compound, symmetry, functional, result
Mg2SeS, P-4m2, DFT-r2SCAN, Fröhlich coupling constant α for electrons 0.847; e⁻ polaron binding energy 41 meV; electron polaron mass 0.32 m_e; Fröhlich coupling constant α for holes 1.94; hole polaron stabilization energy 95 meV
cubic BaCaAuBi, #216, r²SCAN+rVV10 and r²SCAN, Fröhlich coupling constant α for electrons 0.249; e⁻ polaron binding energy 3.7 meV; electron polaron mass 0.15 m_e; Fröhlich coupling constant α for holes 0.331; hole polaron stabilization energy 5.0 meV; polaron-renormalised hole mass 0.31 m_e
rhombohedral Tl2AgI3, #148, r²SCAN+rVV10 and r²SCAN, Fröhlich coupling constant α for electrons 2.71; e⁻ polaron binding energy 31 meV; electron polaron mass 0.90 m_e; Fröhlich coupling constant α for holes 3.72; hole polaron stabilization energy 43 meV; polaron-renormalised hole mass 2.3 m_e
orthorhombic yttrium disilicate, #62, DFT-r2SCAN, Fröhlich coupling constant α for electrons 2.20; e⁻ polaron binding energy 156 meV; electron polaron mass 0.74 m_e; Fröhlich coupling constant α for holes 8.23; average longitudinal optical (LO) phonon energy 69 meV
trigonal SrGe4O9, #150, DFT-r2SCAN, Fröhlich coupling constant α for electrons 2.65; e⁻ polaron binding energy 130 meV; electron polaron mass 0.65 m_e; average longitudinal optical (LO) phonon energy 47 meV
YSeF, Cmcm, DFT-r2SCAN, Fröhlich coupling constant α for electrons 5.36; e⁻ polaron binding energy 217 meV; Fröhlich coupling constant α for holes 2.45; hole polaron stabilization energy 96 meV; polaron-renormalised hole mass 1.4 m_e; average longitudinal optical (LO) phonon energy 37 meV
CuAu-I-type GaSb0.5As0.5, -, r²SCAN+rVV10 and r²SCAN, Fröhlich coupling constant α for electrons 0.027; e⁻ polaron binding energy 0.83 meV; Fröhlich coupling constant α for holes 0.072; hole polaron stabilization energy 2.3 meV; average longitudinal optical (LO) phonon energy 31 meV
tetragonal YIn(PO4)2, #119, DFT-r2SCAN, Fröhlich coupling constant α for electrons 2.25; e⁻ polaron binding energy 153 meV; electron polaron mass 0.84 m_e; Fröhlich coupling constant α for holes 5.70; average longitudinal optical (LO) phonon energy 66 meV
hexagonal Er3CuSnS7, #173, DFT-r2SCAN, Fröhlich coupling constant α for electrons 1.34; e⁻ polaron binding energy 43 meV; electron polaron mass 0.82 m_e; Fröhlich coupling constant α for holes 1.62; hole polaron stabilization energy 52 meV; polaron-renormalised hole mass 1.3 m_e
monoclinic SrNiN3, #12, DFT-r2SCAN, Fröhlich coupling constant α for electrons 2.41; e⁻ polaron binding energy 91 meV; electron polaron mass 5.4 m_e; average longitudinal optical (LO) phonon energy 37 meV
tetragonal La2Zr2O5S2, #139, DFT-r2SCAN, Fröhlich coupling constant α for electrons 2.01; e⁻ polaron binding energy 133 meV; electron polaron mass 1.2 m_e; Fröhlich coupling constant α for holes 2.22; hole polaron stabilization energy 148 meV
monoclinic Cu2ZnSiTe3S, #8, DFT-r2SCAN, Fröhlich coupling constant α for electrons 0.205; e⁻ polaron binding energy 5.7 meV; electron polaron mass 0.26 m_e; Fröhlich coupling constant α for holes 0.277; hole polaron stabilization energy 7.6 meV; polaron-renormalised hole mass 0.35 m_e